DFT results

When InYLa₃ (space group Cmcm) is calculated with r²SCAN, the Vzz(Y) is 3.31 ×10²¹ V/m², the η of the EFG at Y is 0.48, the Vzz(In) is 5.08 ×10²¹ V/m², the η of the EFG at In is 0.73, the magnitude of the In quadrupole coupling constant is 94.9 MHz and the maximum indium nuclear quadrupole resonance (NQR) frequency is 15.1 MHz.
We ran r2SCAN+rVV10 on LaRbSiTe₄ (space group P2₁/m) and found that its Vzz(Rb) is 2.11 ×10²¹ V/m², its η of the EFG at Rb is 0.42, its magnitude of the Rb quadrupole coupling constant is 6.81 MHz, its maximum rubidium nuclear quadrupole resonance (NQR) frequency is 3.50 MHz, its Vzz(La) is -8.34 ×10²¹ V/m² and its η of the EFG at La is 0.75.